{"compound": "Ir5Co3", "space_group": "P4/mmm", "method": "SevenNet-l3i5 (machine-learned potential)", "lowest optical phonon at the zone centre (negative if imaginary) [cm⁻¹]": 64.00}
{"compound": "Na2In2S3Te", "space_group": "C2", "method": "SevenNet-0+D3(BJ) (machine-learned potential)", "remark": "doubtful: it relaxed to a cell whose proportions differ from the given one's by over 8%", "lowest optical phonon at the zone centre (negative if imaginary) [cm⁻¹]": 52.67}
{"compound": "K5H4F", "space_group": "C2/m", "method": "r2SCAN", "lowest optical phonon at the zone centre (negative if imaginary) [cm⁻¹]": 77.00}
{"compound": "CdZr2N", "space_group": "R-3m", "method": "PET-OMat-S (machine-learned potential)", "lowest optical phonon at the zone centre (negative if imaginary) [cm⁻¹]": 84.43}
{"compound": "Rb2AuCl", "space_group": "Fm-3m", "method": "PET-OMat-S (machine-learned potential)", "lowest optical phonon at the zone centre (negative if imaginary) [cm⁻¹]": 56.29}
{"compound": "Cs3Cl2I", "space_group": "P-3m1", "method": "PBEsol", "lowest optical phonon at the zone centre (negative if imaginary) [cm⁻¹]": 37.49}
{"compound": "MgCd2ZnSe4", "space_group": "P-42m", "method": "PBEsol", "lowest optical phonon at the zone centre (negative if imaginary) [cm⁻¹]": 41.28}
{"compound": "AgNbMoAl", "space_group": "P4mm", "method": "MACE-MPA-0 (machine-learned potential)", "lowest optical phonon at the zone centre (negative if imaginary) [cm⁻¹]": 88.49}
{"compound": "ScB2C2", "space_group": "I4/mcm", "method": "PBEsol", "lowest optical phonon at the zone centre (negative if imaginary) [cm⁻¹]": 188.4, "resistivity from phonons at 300 K (in the basal plane) [μΩ cm]": 19.80, "resistivity from phonons at 300 K (along c) [μΩ cm]": 17.57, "electron-phonon coupling constant λ": 0.605, "electrons' mean free path at 300 K [nm]": 6.994}
{"compound": "Ga5SbAs4", "space_group": "I-4m2", "method": "PBEsol", "lowest optical phonon at the zone centre (negative if imaginary) [cm⁻¹]": 48.21}
{"compound": "KNaYScTe4", "space_group": "P2/m", "method": "PBEsol", "lowest optical phonon at the zone centre (negative if imaginary) [cm⁻¹]": 49.71}
{"compound": "SrO4Br2", "space_group": "Ccce", "method": "HSE06+D3", "lowest optical phonon at the zone centre (negative if imaginary) [cm⁻¹]": 73.97}